Computed values

At the r2SCAN level, BaBi(SeO$_{3}$)$_{2}$Cl (Cmc2$_{1}$) shows a m$_{e}$* along a of 0.72 m_e, an electron effective mass along c of 2.8 m_e and an electron m* (∥ b) of 14 m_e.
At the r2SCAN level, ZnTa2O6 (Pbcn) shows a m$_{e}$* along a of 0.95 m_e and an electron effective mass along c of 3.6 m_e.
According to r²SCAN+rVV10, Rb$_{2}$NaYBr$_{6}$ (P2$_{1}$/c) has a m$_{e}$* at 3° from the ab-plane normal of 4.3 m_e, an electron m* (∥ b) of 5.8 m_e and a m$_{e}$* (3° from [100]) of 12 m_e.
At the r²SCAN+rVV10 level, OsBr$_{4}$ (Pbca) shows a m$_{e}$* along a of 3.0 m_e.
According to r²SCAN+U, LiInUCl$_{6}$ (P-31c) has an in-plane (ab) electron effective mass of 20 m_e and an electron effective mass along c of 33 m_e.
At the r²SCAN+rVV10 level, HgIn$_{2}$Te$_{2}$Se$_{2}$ (P1) shows an electron effective mass m$_{e}$* at 14° to [1−11] of 0.094 m_e, a m$_{e}$* (6° from [100]) of 0.11 m_e and an electron effective mass m$_{e}$* at 22° to [111] of 0.16 m_e.
According to r²SCAN+rVV10, CsVH2Cl8 (C2/m) has a m$_{e}$* along a of 2.9 m_e, an electron m* (∥ b) of 3.1 m_e and a m$_{e}$* (⊥ ab) of 35 m_e.
At the r²SCAN+rVV10 level, KSnSb (P6$_{3}$mc) shows an in-plane (ab) electron effective mass of 0.22 m_e and an electron effective mass along c of 0.50 m_e.
At the r2SCAN level, RuSeS (Pmn2$_{1}$) shows an electron m* (∥ b) of 0.41 m_e, a m$_{e}$* along a of 0.43 m_e and an electron effective mass along c of 2.9 m_e.
According to r2SCAN, Li₂TlCuCl₄ (#63) has a m$_{e}$* along a of 0.39 m_e, an electron effective mass along c of 1.5 m_e and an electron m* (∥ b) of 6.2 m_e.
According to r²SCAN+rVV10, NaAsSe$_{3}$ (P2$_{1}$) has an electron effective mass m* along a direction tilted 10° from the reciprocal axis a* of 0.11 m_e, an electron m* (∥ b) of 0.73 m_e and an electron effective mass in a direction tilted 10 degrees from the c axis of 1.0 m_e.
According to r²SCAN+rVV10, MgSbS$_{2}$Cl (C2/m) has an electron m* (∥ b) of 0.20 m_e, an electron effective mass in a direction tilted 18 degrees from the c axis of 0.95 m_e and an electron effective mass m* along a direction tilted 18° from the reciprocal axis a* of 4.7 m_e.